Calculated properties

## SrRhPb (C2/m)
r2SCAN results
Fermi-level DOS projected onto Sr 4d orbitals (per eV per Sr atom): 0.20
Fermi-level DOS projected onto Rh 4d orbitals (per eV per Rh atom): 0.60
Fermi-level DOS projected onto Pb 6s orbitals (per eV per Pb atom): 0.030
Fermi-level DOS projected onto Pb 6p orbitals (per eV per Pb atom): 0.42

## I4/mcm Nb5Si3(110) on Fm-3m K2Te(111), fit 2
r2SCAN+rVV10 results
remark: this method failed a lab check: work of separation
work of separation: 0.717 J/m2

## RbSn2BrCl4 (I4/mcm)
r2SCAN+rVV10 results
E_form: -1.44 eV atom⁻¹

## ReSeTe (P-1)
MACE-MPA-0+D3(BJ) (machine-learned potential) results
VRH shear modulus G: 36.40 GPa
Young's modulus E in the Hill approximation: 93.66 GPa
νH: 0.286

## Na4P4O12·4H2O (P-1), electrons
r2SCAN with spin–orbit coupling results
Seebeck coefficient (1e+18 cm⁻³ doping, 300 K): -415 μV K⁻¹
Seebeck coefficient (1e+19 cm⁻³ doping, 300 K): -223 μV K⁻¹
Seebeck coefficient (1e+20 cm⁻³ doping, 300 K): -74 μV K⁻¹

## CuAsSe2 (Pnma)
HSE06+D3 results
computed minimum direct band gap: 1.12 eV
density ρ: 5.93 g/cm³
E_hull (compound itself excluded from the hull): 12 meV/atom

## BiSnSbO6 (P-31c), temperature: 300 K
r2SCAN results
phonon frequency below which 50% of the heat is carried for a grain size of 100 nm: 81 cm⁻¹
phonon frequency below which 90% of the heat is carried for a grain size of 100 nm: 339 cm⁻¹

## Eu2BN2Br (R-3m)
r2SCAN results
root mean square atomic displacement (Br, ∥ c, 298 K): 0.109 angstrom
u_rms of Br perpendicular to c at 298 K: 0.124 angstrom

## MoNi14Ge (P4/mmm)
r2SCAN results
computed band-gap energy: 0.00 eV

## Cd2GeP4 (Pnma), V_P, crystallographic site 4c, frac. coords. [0.1, 0.25, 0.96]
HSE06 results
(+/0) charge transition level above the VBM: 0.65 eV
donor ionization energy (+/0): 0.62 eV
acceptor ionization energy (0/-): 0.76 eV
(0/-) charge transition level below the CBM: 0.50 eV
(-/2-) charge transition level above the VBM: 1.05 eV
(-/2-) charge transition level below the CBM: 0.22 eV

## BaCa3Ge8 (R32), -4.5% uniaxial strain along [0001], other dimensions held
r2SCAN results
energy relative to the unstrained structure: 17.38 meV/atom
σ (uniaxial, tension positive): -5.211 GPa

## BaYGe4N7 (P63mc)
r2SCAN results
shortest Ge–N distance: 1.82 angstrom
shortest Y–N distance: 2.33 angstrom
shortest Ba–N distance: 3.10 angstrom

## Ni2Fe3Sb(PO4)6 (R3)
r2SCAN+U results
magnetic polarization J: 0.027 T

## AgP4N7 (Pmn2_1)
r2SCAN results
electric field gradient (EFG) Vzz at silver nuclei: -3.31 ×10²¹ V/m²
(Vxx − Vyy)/Vzz at the Ag site: 0.52

## SrBi4Si3O13 (P6_3)
r2SCAN results
electric field gradient (EFG) Vzz at strontium nuclei: -6.51 ×10²¹ V/m²
(Vxx − Vyy)/Vzz at the Sr site: 0.00
modulus of the strontium nuclear quadrupole coupling e²Qq/h: 48.0 MHz
highest-frequency Sr NQR line: 8.00 MHz
electric field gradient (EFG) Vzz at silicon nuclei: 1.84 ×10²¹ V/m²
(Vxx − Vyy)/Vzz at the Si site: 0.31

## CeNpN3 (Pnma)
r2SCAN results
magnetic polarization J: 0.32 T
degree of spin polarisation at the Fermi energy: 100 %